Simulation summary

Mg3CdAg4 in Im-3m, #229 / GGA-PBEsol / mean coefficient of linear thermal expansion at T = 300 K 20.64 ×10⁻⁶ K⁻¹ / heat-capacity-weighted average of the mode Grüneisen parameters at 300 K 2.190 / constant-pressure heat capacity (Cp) at 300 K 200.08 J/(mol K) / entropy S at T = 298.15 K 317.12 J/(mol K)
TaNbRu2Sb2 in P-4m2, #115 / PET-OMAD-S (machine-learned potential) / mean coefficient of linear thermal expansion at T = 300 K 5.652 ×10⁻⁶ K⁻¹ / heat-capacity-weighted average of the mode Grüneisen parameters at 300 K 1.447 / constant-pressure heat capacity (Cp) at 300 K 142.26 J/(mol K) / entropy S at T = 298.15 K 197.22 J/(mol K)